Calculated properties

We ran r2SCAN meta-GGA on orthorhombic Ga₂InN₃ in Cmc2₁ and found that its net magnetization is 0.00 μB per atom. We ran r²SCAN+rVV10 with HSE06 band edges on substitutional fluorine on the selenium site (F_Se) in tetragonal ZnCd₂MgSe₄ in I4̄ and found that its E_ZPL (hole capture, initial charge -1) is 1.51 eV, its relaxation energy for hole capture in charge state -1 is 0.53 eV, its average phonon energy for hole capture in charge state -1 is 19 meV, its lower-bound estimate of the Huang–Rhys parameter S for hole trapping in charge state -1 is 28.6, its classical activation barrier to radiationless hole capture at a centre of charge -1 is 0.45 eV and its emission peak energy for radiative hole capture in charge state -1 is 0.98 eV. When monoclinic Ru₃La₄ in C2/m is calculated with r2SCAN meta-GGA (remark: metallic, and in good metals electrons carry most of the heat), the ratio of bulk to shear moduli (K/G) is 4.96, the longitudinal sound velocity vL is 3.08 km s⁻¹, the speed of sound (transverse waves) is 1.23 km s⁻¹, the Debye-averaged speed of sound is 1.39 km s⁻¹, the Debye characteristic temperature is 142 K and the κ_min is 0.36 W/m·K. We ran r2SCAN meta-GGA on monoclinic AlGaAuCa in C2/m and found that its shear modulus is 47.3 GPa, its Young's modulus is 118 GPa, its Poisson's coefficient ν is 0.25, its mass density is 7.03 g cm⁻³, its bulk modulus B is 75.5 GPa and its universal anisotropy factor AU is 0.41. We ran r²SCAN+rVV10 shifted to the HSE06 gap on CsNa2PuI6 in R3 and found that its absorption threshold for vertical transitions at α = 1 μm⁻¹ is 3.39 eV, its calculated optical absorption onset relative to Eg is 0.56 eV, its absorption threshold for vertical transitions at α = 10 μm⁻¹ is 5.22 eV, its direct contribution to the absorption coefficient at 589 nm is 0.00 per μm and its η_max of an ideal 0.5 μm thick solar cell (direct transitions only) is 1.9 %. We ran r2SCAN meta-GGA on YBi3O4Se2 in Amm2 (-1% biaxial strain in the (001) plane) and found that its lowest optical phonon frequency at Γ (imaginary shown as negative) is 62.24 1/cm, its ε∞ (isotropic average) is 8.944 and its static refractive index n(0) averaged over directions is 2.991. When p-type conduction in beta-tantalum oxynitride is calculated with r²SCAN + SOC, the maximum PF/τ at 300 K is 25 ×10¹⁰ W/(m K² s), the maximum PF/τ at 600 K is 58 ×10¹⁰ W/(m K² s) and the maximum PF/τ at 900 K is 74 ×10¹⁰ W/(m K² s). When tetragonal ZnHgTe₂ in P4̄m2 (300 K) is calculated with r²SCAN+rVV10, the lattice thermal conductivity is 1.5 W/m·K, the kL (no isotope scattering) is 1.5 W/m·K, the κL at 100 nm grain size is 1.1 W/m·K, the phononic thermal diffusivity is 1.1 mm²/s, the volumetric specific heat at constant volume is 1.29 MJ/(m³ K) and the heat-capacity-weighted anharmonic phonon linewidth as a percentage of frequency is 4.0. We ran r2SCAN meta-GGA on orthorhombic strontium disilicide in Pnma and found that its net magnetization is 0.00 μB per atom. We ran r2SCAN meta-GGA on tetragonal CdPd₅P in P4/mmm and found that its elastic tensor component C11 is 223 GPa, its elastic tensor component C12 is 164 GPa, its elastic tensor component C13 is 117 GPa, its elastic tensor component C33 is 237 GPa, its elastic tensor component C44 is 47.6 GPa and its elastic tensor component C66 is 101 GPa. We ran r2SCAN meta-GGA on trigonal Mg₂LiN₂ in P3̄m1 and found that its formation energy per atom is -0.48 eV per atom. We ran r²SCAN+rVV10 on P4₂/mnm TiO₂(110) with a Pm3̄m BaZrO₃(110) overlayer, fit 2 and found that its ideal work of separation is 0.987 J m-2, its shortest interfacial contact distance is 1.79 Å and its interface dipole potential is -1.26 eV. When Cu4SbP10 in R3m is calculated with r2SCAN meta-GGA, the density of states at the Fermi level is 0.20 per eV per atom. When tetragonal AgPtMg₂Ba in I4mm is calculated with r2SCAN meta-GGA, the abs. cross section per particle volume (small sphere in water, 400–700 nm) is 32 μm²/μm³ and the abs. cross section per particle volume (small sphere in water, 700–1350 nm) is 4.4 μm²/μm³. We ran HSE06 + SOC on p-type conduction in phenakite (beryllium silicate) and found that its Seebeck coefficient at 900 K and a carrier concentration of 1e+18 cm⁻³ is 828 μV K⁻¹, its Seebeck coefficient at 900 K and a carrier concentration of 1e+19 cm⁻³ is 630 μV K⁻¹, its Seebeck coefficient at 900 K and a carrier concentration of 1e+20 cm⁻³ is 431 μV K⁻¹ and its Seebeck coefficient at 900 K and a carrier concentration of 1e+21 cm⁻³ is 234 μV K⁻¹. When Ba2BS6 in P21/c is calculated with r²SCAN+rVV10, the pressure derivative of the band gap is -42.7 meV/GPa, the calculated hydrostatic deformation potential of the gap (dE_g/dlnV) is 1.36 eV, the calculated V(∂Eg^dir/∂V) is 1.16 eV and the bulk modulus B is 31.7 GPa.